Computed values

| Compound | Symmetry | Theory | Result |
|---|---|---|---|
| Sc2Rh3In | P4/mmm | r²SCAN | In 5p electron count per atom (filled states) 2.1; centroid of the occupied In 5p PDOS (E$_{F}$ = 0) -3.85 eV |
| BaO (barium oxide) | P6$_{3}$/mmc, No. 194 | r2SCAN+rVV10 | Ba 5p electron count per atom (filled states) 6.0; occupied Ba 5p band center relative to the valence band maximum -10.96 eV; O 2p electron count per atom (filled states) 5.4; occupied O 2p band center relative to the valence band maximum -1.01 eV |
| La-Y-Pd compound LaYPd$_{2}$ | P2$_{1}$/m, No. 11 | r²SCAN | Pd 4d electron count per atom (filled states) 9.3; centroid of the occupied Pd 4d PDOS (E$_{F}$ = 0) -3.42 eV |
| MnAsO4·H2O | C2/c | r2SCAN+U | Mn 3d electron count per atom (filled states) 4.9; occupied Mn 3d band center relative to the valence band maximum -3.13 eV; H 1s electron count per atom (filled states) 0.4; occupied H 1s band center relative to the valence band maximum -7.22 eV; As 4s electron count per atom (filled states) 0.5; occupied As 4s band center relative to the valence band maximum -8.98 eV |
| RbCrO3Cl | P21/c | r²SCAN | Rb 4p electron count per atom (filled states) 6.0; occupied Rb 4p band center relative to the valence band maximum -7.89 eV; Cr 3d electron count per atom (filled states) 4.0; occupied Cr 3d band center relative to the valence band maximum -3.22 eV; Cl 3p electron count per atom (filled states) 5.4; occupied Cl 3p band center relative to the valence band maximum -1.49 eV |
| MgAl$_{2}$I$_{8}$ (magnesium aluminum iodide) | C2/m, No. 12 | r2SCAN+rVV10 | Al 3p electron count per atom (filled states) 1.8; I 5p electron count per atom (filled states) 5.3; occupied I 5p band center relative to the valence band maximum -1.53 eV |
| Ba-Ga-Sn compound Ba$_{2}$Ga$_{5}$Sn$_{3}$ | C2/c, No. 15 | r²SCAN | Sn 5s electron count per atom (filled states) 1.4; centroid of the occupied Sn 5s PDOS (E$_{F}$ = 0) -7.56 eV; Sn 5p electron count per atom (filled states) 2.8; centroid of the occupied Sn 5p PDOS (E$_{F}$ = 0) -3.13 eV |
| BaRh$_{6}$As$_{4}$ (barium rhodium arsenide) | P$\bar{6}$m2, No. 187 | r²SCAN | Ba 5p electron count per atom (filled states) 5.9; centroid of the occupied Ba 5p PDOS (E$_{F}$ = 0) -13.02 eV; Rh 4d electron count per atom (filled states) 8.3; centroid of the occupied Rh 4d PDOS (E$_{F}$ = 0) -2.83 eV; As 4s electron count per atom (filled states) 1.6; centroid of the occupied As 4s PDOS (E$_{F}$ = 0) -12.26 eV |
| NbRuRhGe (niobium ruthenium rhodium germanide) | I$\bar{4}$m2, No. 119 | r²SCAN | Nb 4d electron count per atom (filled states) 4.1; centroid of the occupied Nb 4d PDOS (E$_{F}$ = 0) -3.58 eV; Ru 4d electron count per atom (filled states) 7.4; centroid of the occupied Ru 4d PDOS (E$_{F}$ = 0) -2.84 eV; Rh 4d electron count per atom (filled states) 8.3; centroid of the occupied Rh 4d PDOS (E$_{F}$ = 0) -3.36 eV |
| Hf-Ta-Sn compound HfTaSn | I4/mmm, No. 139 | r²SCAN | Hf 5d electron count per atom (filled states) 3.1; centroid of the occupied Hf 5d PDOS (E$_{F}$ = 0) -1.96 eV; Ta 5d electron count per atom (filled states) 4.1; centroid of the occupied Ta 5d PDOS (E$_{F}$ = 0) -1.92 eV; Sn 5s electron count per atom (filled states) 1.2; centroid of the occupied Sn 5s PDOS (E$_{F}$ = 0) -8.34 eV |
| K2Co(SeO4)2·6H2O | P21/c | r2SCAN+U | Se 4p electron count per atom (filled states) 1.4; occupied Se 4p band center relative to the valence band maximum -5.78 eV; O 2p electron count per atom (filled states) 5.0; occupied O 2p band center relative to the valence band maximum -3.49 eV |
| Y-Pd-Ga compound Y$_{3}$Pd$_{3}$Ga$_{8}$ | C2/m, No. 12 | r²SCAN | Ga 4p electron count per atom (filled states) 2.2; centroid of the occupied Ga 4p PDOS (E$_{F}$ = 0) -3.45 eV |
| C$_{11}$H$_{12}$N$_{4}$O$_{8}$Zn$_{2}$ | P$\bar{1}$, No. 2 | r2SCAN+rVV10 | Zn 3d electron count per atom (filled states) 9.9; occupied Zn 3d band center relative to the valence band maximum -4.78 eV; C 2p electron count per atom (filled states) 2.4; occupied C 2p band center relative to the valence band maximum -5.76 eV; O 2p electron count per atom (filled states) 4.8; occupied O 2p band center relative to the valence band maximum -3.94 eV |
| La$_{4}$AlGe (lanthanum aluminum germanide) | F$\bar{4}$3m, No. 216 | r²SCAN | Ge 4s electron count per atom (filled states) 1.3; centroid of the occupied Ge 4s PDOS (E$_{F}$ = 0) -7.94 eV; Ge 4p electron count per atom (filled states) 2.9; centroid of the occupied Ge 4p PDOS (E$_{F}$ = 0) -1.84 eV |
| C$_{16}$H$_{11}$FeNO$_{5}$S$_{2}$ | P$\bar{1}$, No. 2 | r2SCAN+rVV10 | C 2p electron count per atom (filled states) 2.6; occupied C 2p band center relative to the valence band maximum -5.47 eV; O 2p electron count per atom (filled states) 4.4; occupied O 2p band center relative to the valence band maximum -6.09 eV; S 3p electron count per atom (filled states) 3.9; occupied S 3p band center relative to the valence band maximum -3.10 eV |
| AcMn2PaO8 | I-4 | r2SCAN+U | Pa 6d electron count per atom (filled states) 1.5; occupied Pa 6d band center relative to the valence band maximum -3.69 eV; Pa 5f electron count per atom (filled states) 1.4; occupied Pa 5f band center relative to the valence band maximum -2.18 eV; O 2p electron count per atom (filled states) 4.7; occupied O 2p band center relative to the valence band maximum -2.81 eV |
| RuBi$_{4}$Br$_{2}$ (ruthenium bismuth bromide) | C2/m, No. 12 | r2SCAN+rVV10 | Ru 4d electron count per atom (filled states) 7.5; occupied Ru 4d band center relative to the valence band maximum -1.94 eV; Bi 6s electron count per atom (filled states) 1.9; occupied Bi 6s band center relative to the valence band maximum -10.39 eV; Bi 6p electron count per atom (filled states) 2.8; occupied Bi 6p band center relative to the valence band maximum -2.59 eV |
| RbHgPd$_{2}$F$_{8}$ (rubidium mercury palladium fluoride) | P$\bar{1}$, No. 2 | r²SCAN | Rb 4p electron count per atom (filled states) 6.0; occupied Rb 4p band center relative to the valence band maximum -8.31 eV; Hg 5d electron count per atom (filled states) 9.9; occupied Hg 5d band center relative to the valence band maximum -5.17 eV; Pd 4d electron count per atom (filled states) 8.1; occupied Pd 4d band center relative to the valence band maximum -2.06 eV |
| Sr4PtZn3 | Pmm2 | r²SCAN | Pt 5d electron count per atom (filled states) 9.5; centroid of the occupied Pt 5d PDOS (E$_{F}$ = 0) -2.98 eV; Zn 3d electron count per atom (filled states) 10; centroid of the occupied Zn 3d PDOS (E$_{F}$ = 0) -7.38 eV |
| Ba5Ge2N6 | C2/c | r²SCAN | N 2p electron count per atom (filled states) 4.5; occupied N 2p band center relative to the valence band maximum -1.37 eV |
| Ni$_{2}$HfGeO$_{6}$ | R3, No. 146 | r2SCAN+U | Ni 3d electron count per atom (filled states) 8.2; occupied Ni 3d band center relative to the valence band maximum -2.61 eV; Hf 5d electron count per atom (filled states) 1.7; occupied Hf 5d band center relative to the valence band maximum -4.05 eV; Ge 4s electron count per atom (filled states) 0.6; occupied Ge 4s band center relative to the valence band maximum -7.97 eV |
| K$_{4}$Rh$_{3}$IrS$_{8}$ (potassium rhodium iridium sulfide) | R$\bar{3}$m, No. 166 | r²SCAN | K 3p electron count per atom (filled states) 6.0; occupied K 3p band center relative to the valence band maximum -14.36 eV; Rh 4d electron count per atom (filled states) 7.8; occupied Rh 4d band center relative to the valence band maximum -2.43 eV; Ir 5d electron count per atom (filled states) 7.6; occupied Ir 5d band center relative to the valence band maximum -2.49 eV |
| Ba-Ag-In-Sn compound BaAgInSn$_{2}$ | I$\bar{4}$m2, No. 119 | r²SCAN | Ba 5p electron count per atom (filled states) 6.0; centroid of the occupied Ba 5p PDOS (E$_{F}$ = 0) -14.37 eV; Ag 4d electron count per atom (filled states) 9.8; centroid of the occupied Ag 4d PDOS (E$_{F}$ = 0) -4.97 eV; In 5s electron count per atom (filled states) 1.2; centroid of the occupied In 5s PDOS (E$_{F}$ = 0) -6.01 eV |
| Y-Al compound YAl$_{6}$ | P4/nbm, No. 125 | r²SCAN | Y 4d electron count per atom (filled states) 2.3; centroid of the occupied Y 4d PDOS (E$_{F}$ = 0) -2.25 eV; Al 3p electron count per atom (filled states) 2.1; centroid of the occupied Al 3p PDOS (E$_{F}$ = 0) -3.57 eV |